Computed values

When Y2CoC [Immm] is calculated with r²SCAN+rVV10, the net magnetic moment is 0.00 μB per atom.
When BaPb3Se4 [Cmmm] is calculated with BEEF-vdW, the bulk modulus is 41 GPa.